r2SCAN predicts that MgZr2Al2 [P4/mbm] (remark: metallic, and in good metals electrons carry most of the heat) has a B/G of 1.44, a longitudinal acoustic velocity of 6.53 km s⁻¹, a transverse wave speed c_T of 3.92 km s⁻¹, an average sound speed v_avg of 4.33 km s⁻¹, a Debye temperature of 474 K and a κ_min of 1.1 W/(m·K).
r2SCAN predicts that Y2HfIr2In3 [Amm2] (remark: metallic, and in good metals electrons carry most of the heat) has a B/G of 2.42, a longitudinal acoustic velocity of 3.90 km s⁻¹, a transverse wave speed c_T of 2.01 km s⁻¹, an average sound speed v_avg of 2.25 km s⁻¹, a Debye temperature of 240 K and a κ_min of 0.56 W/(m·K).
r2SCAN predicts that EuCuIn4 [No. 63] (remark: metallic, and in good metals electrons carry most of the heat) has a B/G of 1.91, a longitudinal acoustic velocity of 3.43 km s⁻¹, a transverse wave speed c_T of 1.90 km s⁻¹, an average sound speed v_avg of 2.12 km s⁻¹, a Debye temperature of 220 K and a κ_min of 0.49 W/(m·K).
r2SCAN+rVV10 gives Na3Sr3GaAs4 [No. 186] a B/G of 1.57, a longitudinal acoustic velocity of 4.23 km s⁻¹, a transverse wave speed c_T of 2.48 km s⁻¹, an average sound speed v_avg of 2.75 km s⁻¹, a Debye temperature of 273 K and a κ_min of 0.57 W/(m·K).
r2SCAN predicts that Cu3Au12In [No. 123] (remark: metallic, and in good metals electrons carry most of the heat) has a B/G of 7.87, a longitudinal acoustic velocity of 3.22 km s⁻¹, a transverse wave speed c_T of 1.06 km s⁻¹, an average sound speed v_avg of 1.21 km s⁻¹, a Debye temperature of 140 K and a κ_min of 0.45 W/(m·K).
r2SCAN predicts that YSc4Zn5 [No. 123] (remark: metallic, and in good metals electrons carry most of the heat) has a B/G of 1.66, a longitudinal acoustic velocity of 5.25 km s⁻¹, a transverse wave speed c_T of 3.04 km s⁻¹, an average sound speed v_avg of 3.37 km s⁻¹, a Debye temperature of 374 K and a κ_min of 0.88 W/(m·K).
r2SCAN gives Ca3AuAl3Si2 [P-62m] (remark: metallic, and in good metals electrons carry most of the heat) a B/G of 1.22, a longitudinal acoustic velocity of 6.11 km s⁻¹, a transverse wave speed c_T of 3.83 km s⁻¹, an average sound speed v_avg of 4.21 km s⁻¹, a Debye temperature of 460 K and a κ_min of 1.0 W/(m·K).
r2SCAN+rVV10 predicts that Sr2Sb2S5 [No. 14] has a B/G of 1.91, a longitudinal acoustic velocity of 3.70 km s⁻¹, a transverse wave speed c_T of 2.06 km s⁻¹, an average sound speed v_avg of 2.29 km s⁻¹, a Debye temperature of 225 K and a κ_min of 0.47 W/(m·K).
r2SCAN predicts that MoFe2Ni [No. 123] (remark: metallic, and in good metals electrons carry most of the heat) has a B/G of 2.39, a longitudinal acoustic velocity of 5.80 km s⁻¹, a transverse wave speed c_T of 3.01 km s⁻¹, an average sound speed v_avg of 3.37 km s⁻¹, a Debye temperature of 438 K and a κ_min of 1.3 W/(m·K).
r2SCAN gives YPdAl3 [No. 62] (remark: metallic, and in good metals electrons carry most of the heat) a B/G of 1.84, a longitudinal acoustic velocity of 5.91 km s⁻¹, a transverse wave speed c_T of 3.32 km s⁻¹, an average sound speed v_avg of 3.69 km s⁻¹, a Debye temperature of 414 K and a κ_min of 0.99 W/(m·K).
r2SCAN predicts that spinel Cu2GeO4 [I41/amd] has a B/G of 1.96, a longitudinal acoustic velocity of 5.60 km s⁻¹, a transverse wave speed c_T of 3.09 km s⁻¹, an average sound speed v_avg of 3.44 km s⁻¹, a Debye temperature of 464 K and a κ_min of 1.3 W/(m·K).
r2SCAN+rVV10 predicts that C4H4CdN6S4 [C2/c] has a B/G of 3.31, a longitudinal acoustic velocity of 3.48 km s⁻¹, a transverse wave speed c_T of 1.61 km s⁻¹, an average sound speed v_avg of 1.82 km s⁻¹, a Debye temperature of 227 K and a κ_min of 0.66 W/(m·K).
r2SCAN gives BaZnAsO [No. 164] a B/G of 2.30, a longitudinal acoustic velocity of 4.28 km s⁻¹, a transverse wave speed c_T of 2.25 km s⁻¹, an average sound speed v_avg of 2.51 km s⁻¹, a Debye temperature of 268 K and a κ_min of 0.62 W/(m·K).
r2SCAN predicts that FePtAu2 [No. 99] (remark: metallic, and in good metals electrons carry most of the heat) has a B/G of 4.41, a longitudinal acoustic velocity of 3.65 km s⁻¹, a transverse wave speed c_T of 1.52 km s⁻¹, an average sound speed v_avg of 1.72 km s⁻¹, a Debye temperature of 205 K and a κ_min of 0.59 W/(m·K).
r2SCAN predicts that Ca5Pt2Sb [No. 140] (remark: metallic, and in good metals electrons carry most of the heat) has a B/G of 2.02, a longitudinal acoustic velocity of 3.64 km s⁻¹, a transverse wave speed c_T of 1.99 km s⁻¹, an average sound speed v_avg of 2.22 km s⁻¹, a Debye temperature of 219 K and a κ_min of 0.47 W/(m·K).
r2SCAN gives RuIrZn [No. 107] (remark: metallic, and in good metals electrons carry most of the heat) a B/G of 1.94, a longitudinal acoustic velocity of 5.22 km s⁻¹, a transverse wave speed c_T of 2.89 km s⁻¹, an average sound speed v_avg of 3.21 km s⁻¹, a Debye temperature of 398 K and a κ_min of 1.1 W/(m·K).